Formula  Symmetry  Case  Theory  Remark  Result
tetragonal CaIrCuGe₂  #119  -  DFT (r2SCAN)  -  lightness in the CIE L*a*b* color space 68; CIELAB a* (+ red, − green) 18; yellowness (b*) 7; CIE 1976 a,b chroma 19
AgInTeSe  Cc  -  r2SCAN+rVV10  -  rms vibrational amplitude of Ag in the a direction at 298 K 0.202 Å; RMS atomic displacement (Ag, b axis, 298 K) 0.200 Å; rms thermal displacement of Ag atoms parallel to c at 298 K 0.198 Å; rms vibrational amplitude of In in the a direction at 298 K 0.145 Å; RMS atomic displacement (In, b axis, 298 K) 0.142 Å; rms thermal displacement of In atoms parallel to c at 298 K 0.141 Å
Pm3̄m RuAl (110) deposited on Pnma GdAlO₃ (100)  -  -  r2SCAN+rVV10  -  minimum interfacial distance 1.95 Å; interface dipole 1.06 eV
monoclinic NaPb₂NpO₆  #14  -  DFT (r2SCAN)  -  Na-site Vzz 0.81 ×10²¹ V/m²; sodium electric field gradient (EFG) asymmetry parameter 0.87; modulus of the sodium nuclear quadrupole coupling e²Qq/h 2.04 MHz; frequency of the uppermost Na NQR line 1.14 MHz; Pb-site Vzz -16.5 ×10²¹ V/m²; lead electric field gradient (EFG) asymmetry parameter 0.91
orthorhombic Rb₂HPO₃  #62  -  r2SCAN shifted to the HSE06 gap  -  E_onset (direct absorption, α = 1/μm) 7.07 eV; calculated absorption onset relative to the band gap 0.34 eV; E_onset (direct absorption, α = 10/μm) 7.68 eV; direct contribution to the absorption coefficient at 589 nm 0.00 per μm; maximum theoretical PV efficiency for a 0.5-micrometer-thick absorber (direct absorption only) 0.0 %
orthorhombic Li₄AgCrCl₈  #65  -  r2SCAN+U  -  electron effective mass m* 4.60 mₑ
CsCl-type NpAs  #221  -  DFT (r2SCAN)  -  plasma energy ħω_p 4.05 eV; root-mean-square Fermi velocity 4.00 ×10⁵ m/s; resistivity–mean free path product (ρλ) 12.9 ×10⁻¹⁶ Ω m²; degree of transport spin polarisation 95 %
triclinic Ba₂Te₇O₁₆  #1  -  hybrid DFT (HSE06)  -  E_form -1.3 eV atom⁻¹
hexagonal MnPt₃  #194  (0001) slab, film thickness 4.5 Å  DFT (r2SCAN)  doubtful  electron spin polarization in an energy window around EF -4.33 %
trigonal Cr₂ZrO₈  #164  -  r2SCAN+rVV10 and r2SCAN  -  electron–LO-phonon coupling constant αe 2.82; electron-polaron binding energy Eb 201 meV; electron polaron mass 2.8 mₑ; Frohlich coupling strength for holes 4.38; hole polaron binding energy 322 meV
monoclinic ThSe₂Cl₂  #12  biaxial ε∥ = -1.5%, (001) plane  rVV10  -  lowest optical phonon frequency at Γ (imaginary shown as negative) 35.07 1/cm
spinel Mg₂GeO₄  -  uniaxial [001] strain of +3%, laterally clamped  PET-OMAD-S (machine-learned potential)  -  lowest optical phonon frequency at Γ (imaginary shown as negative) 166.3 1/cm
tetragonal Ca₂Au₃  #127  -  DFT (r2SCAN)  elastically unstable  density 9.61 g/cm³
cubic Ni₂₁InB₂₀  #221  -  DFT (r2SCAN)  without LO-TO splitting  highest optical phonon frequency at Γ 837 1/cm
monoclinic Rh₃IrGe₄  #6  (001) slab, top layer Ge, then Rh, Rh, Ge, Ge and Rh  DFT (r2SCAN)  -  electron work function 4.5 eV
triclinic CuAgHPS₄  #1  -  hybrid DFT (HSE06)  -  calculated VBM–CBM gap 2.8 eV